DFT results

YRh2Sb2 (P4/nmm); r²SCAN; convex hull distance ΔE_hull 94 meV atom⁻¹; E_coh per atom 4.81 eV/atom; Fermi-level density of states 0.49 per eV per atom; Sommerfeld parameter γ from the bare DOS at EF 5.75 mJ/(mol K²); mass per unit volume 8.58 g/cm^3; formation enthalpy with spin-orbit coupling -0.790 eV/atom